DFT (r2SCAN) predicts that a trigonal V₆C₅(21̄1̄4) slab (V₆C₅ termination above V₆C₅) has an outward displacement of the outermost C atoms relative to the slab centre of 0.08 Å.

DFT (r2SCAN) predicts that a cubic VMnFeSi(110) slab in F4̄3m, cubic (VMnFeSi termination above VMnFeSi) has an outward displacement of the outermost Mn atoms relative to the slab centre of -0.05 Å, an outward displacement of the outermost Fe atoms relative to the slab centre of -0.09 Å, an outward displacement of the outermost V atoms relative to the slab centre of -0.02 Å and an outward displacement of the outermost Si atoms relative to the slab centre of 0.04 Å.